Simulation summary

## C3H3BrN2S3 in P21/m
HSE06+D3 results
unit cell volume: 415.8 Å³
number of formula units Z: 2

## TaZr3C4 in Pm-3m
WC results
unit cell volume: 98.32 Å³
number of formula units Z: 1

## tetragonal perovskite strontium zirconate
MACE-MPA-0 (machine-learned potential) results
unit cell volume: 288.4 Å³
number of formula units Z: 4

## Zr2Ni6Cu in C2/m
r2SCAN results
unit cell volume: 230.0 Å³
number of atoms in the cell: 18

## Cu2ZnPbS2Se2 in Fmm2
r2SCAN results
unit cell volume: 711.6 Å³
number of formula units Z: 4

## AuIn2SnBi in P3m1
r2SCAN results
unit cell volume (5 atoms): 137.0 Å³

## KRh4Ga2Bi2 in P4/mmm
r2SCAN results
unit cell volume: 186.8 Å³
number of formula units Z: 1

## Sn2Ge3 in Imm2
optB88-vdW results
unit cell volume (20 atoms): 590.4 Å³

## NbNiB2 in Pnma
PBE results
unit cell volume (16 atoms): 161.6 Å³

## CaSbO2Cl in P21/m
PBEsol+D3(BJ) results
unit cell volume (10 atoms): 178.8 Å³
volume per atom: 17.88 Å³

## Sn4AsBr5 in C2/m
HSE06 results
unit cell volume: 703.7 Å³
number of atoms in the cell: 20
volume per atom: 35.19 Å³

## ScY2AlN4 in P2/m
LDA results
unit cell volume (8 atoms): 94.44 Å³

## Li3LuI6 in C2
r2SCAN results
unit cell volume: 677.2 Å³
number of formula units Z: 2

## La3In4Ge2 in C2/m
r2SCAN results
unit cell volume: 502.0 Å³
number of atoms in the cell: 18
volume per atom: 27.89 Å³

## Na2AlGaF8 in Amm2
PET-MAD-S 1.6 (machine-learned potential) results
unit cell volume: 296.7 Å³
number of formula units Z: 2
volume per atom: 12.36 Å³

## ZrTiN2 in P-6m2
PBE results
unit cell volume: 43.57 Å³
number of formula units Z: 1

## In2(N2H6)F8·2H2O in P-1
r²SCAN+rVV10 results
unit cell volume: 220.6 Å³
number of atoms in the cell: 24

## Sc2ZrO in P63/mmc
r²SCAN+D3(BJ) results
unit cell volume (8 atoms): 136.8 Å³

## FeZn7 in Pm-3
r2SCAN results
unit cell volume: 114.6 Å³
number of atoms in the cell: 8
volume per atom: 14.33 Å³

## Mg4Pt2GaSi in P-6m2
PET-OMAD-S (machine-learned potential) results
unit cell volume (8 atoms): 137.1 Å³
volume per atom: 17.14 Å³

## NaMn2PtAs in P4/nmm
r2SCAN results
unit cell volume (Z = 2): 180.2 Å³

## dinickel boride in I4/mcm
r2SCAN results
unit cell volume: 102.4 Å³
number of atoms in the cell: 12

## ZrCuAs2 in P4/nmm
r2SCAN results
unit cell volume (Z = 2): 135.4 Å³

## NiZnAl in P42/mmc
LDA results
unit cell volume (Z = 2): 84.99 Å³

## CsHgSbSe3 in Cmc21
LDA results
unit cell volume (24 atoms): 714.0 Å³

## TiTa2O6 in C2/m
r²SCAN+U results
unit cell volume: 414.7 Å³
number of formula units Z: 4

## Tm5ZrMnCo9Si2 in P3m1
r2SCAN results
unit cell volume: 265.1 Å³
number of atoms in the cell: 18

## Sc2Mo2B3 in P-1
PET-OMAD-S (machine-learned potential) results
unit cell volume: 97.15 Å³
number of atoms in the cell: 7

## TlMg11Se4S8 in P1
r²SCANh results
unit cell volume (Z = 2): 1174 Å³
volume per atom: 24.45 Å³

## Zn2ZrO4 in Pca21
r2SCAN results
unit cell volume (56 atoms): 642.3 Å³

## CuMgCdInSe4 in Pc
r²SCAN+rVV10 results
unit cell volume: 411.0 Å³
number of atoms in the cell: 16

## Ag7In in Fm-3m
PET-OMat-S (machine-learned potential) results
unit cell volume (Z = 4): 589.0 Å³